Simulation summary

crystal & symmetry & case & functional & remark & result \\
\hline
tetragonal MnPd$_{5}$Bi & P4/mmm, #123 & - & DFT-r2SCAN & - & size of the spin moment per manganese atom with spin-orbit interaction included 4.22 μB; total m$_{s}$ (with SOC) 4.57 μB per formula unit \\
orthorhombic CsMgAuTe$_{2}$ & Cmme, #67 & - & DFT-PBEsol & - & formation energy -0.73 eV/atom \\
orthorhombic Ti$_{6}$IrZn$_{5}$ & Cmmm, #65 & - & DFT-r2SCAN & - & n(Ti 3d) per atom summed over filled states 3.1; occupied Ti 3d band center relative to the Fermi level -1.87 eV; n(Ir 5d) per atom summed over filled states 8.0; occupied Ir 5d band center relative to the Fermi level -3.87 eV; n(Zn 3d) per atom summed over filled states 9.9; occupied Zn 3d band center relative to the Fermi level -7.62 eV \\
orthorhombic AgZn & Cmcm, #63 & - & DFT-r2SCAN & - & colour parameter L* 86; CIELAB a* (+ red, − green) 3; yellowness (b*) 7; CIE 1976 a,b chroma 8 \\
rhombohedral Mn$_{3}$PS$_{8}$ & R$\bar{3}$m, #166 & T/K = 300 & r2SCAN+rVV10 & - & 100 × F$_{cubic}$/F$_{harmonic}$ at classical thermal displacements 16; percentage of the inverse lifetime of heat-carrying phonons due to four-phonon collisions 5; percentage of lattice thermal conductivity from wave-like tunnelling 1 \\
Ti$_{0.58}$Hf$_{0.42}$O$_{x}$ glass & - & - & DFT-r2SCAN & a learned potential made the glass & zero-frequency dielectric constant 27.386 \\
tetragonal ordered AlSb$_{0.5}$P$_{0.5}$ & P$\bar{4}$m2, #115 & - & HSE06 with spin–orbit coupling & - & intrinsic conductivity per unit relaxation time (σ/τ) at T = 600 K 0.00012 ×10¹⁸ per Ω m s; intrinsic conductivity per unit relaxation time (σ/τ) at T = 900 K 0.0077 ×10¹⁸ per Ω m s \\
cubic Cu$_{3}$MnS$_{4}$ & P$\bar{4}$3m, #215 & - & DFT-r2SCAN & - & mean atomic volume 19.7 A^3/atom \\
cubic Co$_{6}$BPb$_{2}$ & Fm$\bar{3}$m, #225 & - & DFT-r2SCAN & - & formation energy 0.30 eV/atom \\
rhombohedral Y$_{8}$GeSe$_{3}$S$_{4}$ & R$\bar{3}$m, #166 & - & DFT-r2SCAN & - & Re(ε) at 633 nm -1.4; optical dielectric constant (imaginary part, 633 nm) 3.7 \\
orthorhombic Sr$_{5}$Ga$_{2}$F$_{16}$ & Ccce, #68 & - & DFT-r2SCAN & - & n(Ga 4s) per atom summed over filled states 0.4; VBM-referenced center of mass of the occupied Ga 4s partial DOS -4.75 eV; n(Ga 4p) per atom summed over filled states 0.5; VBM-referenced center of mass of the occupied Ga 4p partial DOS -2.91 eV; n(F 2p) per atom summed over filled states 5.7; VBM-referenced center of mass of the occupied F 2p partial DOS -1.15 eV \\
trigonal CsPbScCl$_{6}$ & P312, #149 & - & r2SCAN+rVV10 & - & n(Cl 3p) per atom summed over filled states 5.5; VBM-referenced center of mass of the occupied Cl 3p partial DOS -1.69 eV \\